Computed values

[r2SCAN] In₂AgY₃ (No. 164): yttrium 4d occupation number per atom = 2.0, normalized first moment of the occupied Y 4d projected density of states about EF = -1.95 eV, silver 4d occupation number per atom = 9.8, normalized first moment of the occupied Ag 4d projected density of states about EF = -5.00 eV, indium 5s occupation number per atom = 1.2, normalized first moment of the occupied In 5s projected density of states about EF = -5.87 eV
[r²SCAN+rVV10] Sc₄SbTe₃ (No. 139): tellurium 5s occupation number per atom = 1.7, normalized first moment of the occupied Te 5s projected density of states about EF = -12.90 eV, tellurium 5p occupation number per atom = 4.7, normalized first moment of the occupied Te 5p projected density of states about EF = -4.58 eV
[r2SCAN] Zn₃CaBa₂Ge₄ (No. 115): germanium 4p occupation number per atom = 3.8, normalized first moment of the occupied Ge 4p projected density of states about EF = -1.82 eV
[r2SCAN] CsTc(SO4)2 (P-3): oxygen 2p occupation number per atom = 4.7, oxygen 2p band centre (filled states only, valence band top at zero) = -5.73 eV
[r2SCAN] Sc2GeTe (P63/mmc): tellurium 5s occupation number per atom = 1.7, normalized first moment of the occupied Te 5s projected density of states about EF = -11.82 eV, tellurium 5p occupation number per atom = 4.6, normalized first moment of the occupied Te 5p projected density of states about EF = -3.44 eV
[r2SCAN] MoPa₂PbO₈ (No. 65): lead 6s occupation number per atom = 1.8, lead 6s band centre (filled states only, valence band top at zero) = -6.32 eV, lead 6p occupation number per atom = 0.8, lead 6p band centre (filled states only, valence band top at zero) = -5.05 eV, protactinium 6d occupation number per atom = 1.5, protactinium 6d band centre (filled states only, valence band top at zero) = -5.07 eV
[r2SCAN] Zr₂Hf₃Ge₃ (No. 193): germanium 4p occupation number per atom = 3.1, normalized first moment of the occupied Ge 4p projected density of states about EF = -3.14 eV
[r2SCAN] Pd₂NiSb₂ (No. 72): nickel 3d occupation number per atom = 8.9, normalized first moment of the occupied Ni 3d projected density of states about EF = -1.93 eV, palladium 4d occupation number per atom = 9.3, normalized first moment of the occupied Pd 4d projected density of states about EF = -3.24 eV, antimony 5s occupation number per atom = 1.7, normalized first moment of the occupied Sb 5s projected density of states about EF = -9.60 eV